Simulation summary

| Compound | Symmetry | Theory | Result |
|---|---|---|---|
| SnLaOS$_{2}$ | P4/nmm | r²SCAN | electric field gradient V$_{zz}$ at La 7.31 ×10²¹ V/m²; (V$_{xx}$ − V$_{yy}$)/V$_{zz}$ at the La site 0.00; unsigned quadrupole coupling constant (QCC) of La 36.4 MHz; highest NQR transition frequency for La 7.81 MHz; electric field gradient V$_{zz}$ at Sn -19.8 ×10²¹ V/m²; (V$_{xx}$ − V$_{yy}$)/V$_{zz}$ at the Sn site 0.00 |
| RuTi$_{2}$Sc | Immm | r²SCAN | electric field gradient V$_{zz}$ at Sc -3.24 ×10²¹ V/m²; (V$_{xx}$ − V$_{yy}$)/V$_{zz}$ at the Sc site 0.64; unsigned quadrupole coupling constant (QCC) of Sc 17.3 MHz; highest NQR transition frequency for Sc 3.53 MHz; electric field gradient V$_{zz}$ at Ti 2.87 ×10²¹ V/m²; (V$_{xx}$ − V$_{yy}$)/V$_{zz}$ at the Ti site 0.73 |
| Y3GeC | Pnma | r²SCAN | electric field gradient V$_{zz}$ at Ge 2.67 ×10²¹ V/m²; (V$_{xx}$ − V$_{yy}$)/V$_{zz}$ at the Ge site 0.92; unsigned quadrupole coupling constant (QCC) of Ge 12.7 MHz; highest NQR transition frequency for Ge 1.96 MHz; electric field gradient V$_{zz}$ at C 0.54 ×10²¹ V/m²; (V$_{xx}$ − V$_{yy}$)/V$_{zz}$ at the C site 1 |
| TiIn | Pmma | r²SCAN | electric field gradient V$_{zz}$ at Ti -2.11 ×10²¹ V/m²; (V$_{xx}$ − V$_{yy}$)/V$_{zz}$ at the Ti site 0.23; unsigned quadrupole coupling constant (QCC) of Ti 12.6 MHz; highest NQR transition frequency for Ti 2.69 MHz; electric field gradient V$_{zz}$ at In -5.08 ×10²¹ V/m²; (V$_{xx}$ − V$_{yy}$)/V$_{zz}$ at the In site 0.60 |
| Ag$_{2}$SO$_{3}$ | P2$_{1}$/c | r²SCAN | electric field gradient V$_{zz}$ at S -14.6 ×10²¹ V/m²; (V$_{xx}$ − V$_{yy}$)/V$_{zz}$ at the S site 0.05; unsigned quadrupole coupling constant (QCC) of S 24.5 MHz; highest NQR transition frequency for S 12.2 MHz |
| BaZr(PO4)2 | P-3m1 | r²SCAN | electric field gradient V$_{zz}$ at Ba -1.88 ×10²¹ V/m²; (V$_{xx}$ − V$_{yy}$)/V$_{zz}$ at the Ba site 0.00; unsigned quadrupole coupling constant (QCC) of Ba 10.7 MHz; highest NQR transition frequency for Ba 5.36 MHz; electric field gradient V$_{zz}$ at Zr -4.10 ×10²¹ V/m²; (V$_{xx}$ − V$_{yy}$)/V$_{zz}$ at the Zr site 0.00 |
| PuTl$_{6}$Br$_{8}$ | P$\bar{3}$1m | r2SCAN+U | electric field gradient V$_{zz}$ at Tl 2.88 ×10²¹ V/m²; (V$_{xx}$ − V$_{yy}$)/V$_{zz}$ at the Tl site 0.46 |
| BaSiAs$_{2}$ | I$\bar{4}$2d | r2SCAN+rVV10 | electric field gradient V$_{zz}$ at Ba 4.10 ×10²¹ V/m²; (V$_{xx}$ − V$_{yy}$)/V$_{zz}$ at the Ba site 0.00; unsigned quadrupole coupling constant (QCC) of Ba 23.4 MHz; highest NQR transition frequency for Ba 11.7 MHz; electric field gradient V$_{zz}$ at Si 2.24 ×10²¹ V/m²; (V$_{xx}$ − V$_{yy}$)/V$_{zz}$ at the Si site 0.00 |
| Mg$_{2}$GeI$_{6}$ | P$\bar{3}$1m | r2SCAN+rVV10 | electric field gradient V$_{zz}$ at Mg 0.007 ×10²¹ V/m²; (V$_{xx}$ − V$_{yy}$)/V$_{zz}$ at the Mg site 0.00; unsigned quadrupole coupling constant (QCC) of Mg 0.034 MHz; highest NQR transition frequency for Mg 0.010 MHz; electric field gradient V$_{zz}$ at Ge -0.038 ×10²¹ V/m²; (V$_{xx}$ − V$_{yy}$)/V$_{zz}$ at the Ge site 0.00 |
| In$_{2}$Pd$_{4}$Ba$_{3}$ | C2/m | r²SCAN | electric field gradient V$_{zz}$ at In 14.7 ×10²¹ V/m²; (V$_{xx}$ − V$_{yy}$)/V$_{zz}$ at the In site 0.13; unsigned quadrupole coupling constant (QCC) of In 275 MHz; highest NQR transition frequency for In 45.8 MHz |
| RhAg$_{2}$SrF$_{8}$ | P2/m | r²SCAN | electric field gradient V$_{zz}$ at Ag 4.36 ×10²¹ V/m²; (V$_{xx}$ − V$_{yy}$)/V$_{zz}$ at the Ag site 0.52; electric field gradient V$_{zz}$ at Sr 6.45 ×10²¹ V/m²; (V$_{xx}$ − V$_{yy}$)/V$_{zz}$ at the Sr site 0.28; unsigned quadrupole coupling constant (QCC) of Sr 47.6 MHz; highest NQR transition frequency for Sr 7.88 MHz |
| Pd$_{6}$Ba$_{2}$SiAs | R$\bar{3}$m | r²SCAN | electric field gradient V$_{zz}$ at As 1.41 ×10²¹ V/m²; (V$_{xx}$ − V$_{yy}$)/V$_{zz}$ at the As site 0.00; unsigned quadrupole coupling constant (QCC) of As 10.6 MHz; highest NQR transition frequency for As 5.32 MHz |
| Al$_{2}$PtIrNi$_{2}$Zr$_{2}$ | P$\bar{4}$m2 | r²SCAN | electric field gradient V$_{zz}$ at Zr -1.21 ×10²¹ V/m²; (V$_{xx}$ − V$_{yy}$)/V$_{zz}$ at the Zr site 0.11; unsigned quadrupole coupling constant (QCC) of Zr 5.15 MHz; highest NQR transition frequency for Zr 1.54 MHz; electric field gradient V$_{zz}$ at Al -0.39 ×10²¹ V/m² |
| RuCoSb$_{6}$ | C2/m | r²SCAN | electric field gradient V$_{zz}$ at Co -0.83 ×10²¹ V/m²; (V$_{xx}$ − V$_{yy}$)/V$_{zz}$ at the Co site 0.93; unsigned quadrupole coupling constant (QCC) of Co 8.47 MHz; highest NQR transition frequency for Co 1.64 MHz; electric field gradient V$_{zz}$ at Ru 3.32 ×10²¹ V/m²; (V$_{xx}$ − V$_{yy}$)/V$_{zz}$ at the Ru site 0.17 |
| InFeCu$_{2}$Te$_{4}$ | I$\bar{4}$ | r2SCAN+rVV10 | electric field gradient V$_{zz}$ at Fe -0.68 ×10²¹ V/m²; (V$_{xx}$ − V$_{yy}$)/V$_{zz}$ at the Fe site 0.43; electric field gradient V$_{zz}$ at In -0.30 ×10²¹ V/m²; (V$_{xx}$ − V$_{yy}$)/V$_{zz}$ at the In site 0.17; unsigned quadrupole coupling constant (QCC) of In 5.56 MHz; highest NQR transition frequency for In 0.925 MHz |
| Bi$_{2}$Rh$_{2}$Y | Pmmn | r²SCAN | electric field gradient V$_{zz}$ at Y -4.28 ×10²¹ V/m²; (V$_{xx}$ − V$_{yy}$)/V$_{zz}$ at the Y site 0.71 |